Calculated properties

We ran EV93 on Cs2MgI3Cl (No. 71) and found that its mean clamped-ion dielectric constant is 3.083 and its direction-averaged n(0) is 1.756. We ran DFT-r2SCAN on Mg3Pd2Pt (P-3m1) and found that its volume-specific absorption cross-section σ_abs/V of a small sphere in H₂O (400–700 nm) is 27 μm²/μm³ and its volume-specific absorption cross-section σ_abs/V of a small sphere in H₂O (700–1350 nm) is 3.5 μm²/μm³. When CaAg2Ga (No. 166) is calculated with PET-OMAD-S (machine-learned potential), the lowest q = 0 optical phonon frequency ν_opt (minus sign if imaginary) is 35.46 1/cm. When SrMnAl11 (C2/m) is calculated with DFT-r2SCAN, the Sr 4d projected DOS at the Fermi level (states/eV per Sr atom) is 0.34, the Mn 3d projected DOS at the Fermi level (states/eV per Mn atom) is 0.83 and the Al 3p projected DOS at the Fermi level (states/eV per Al atom) is 0.23.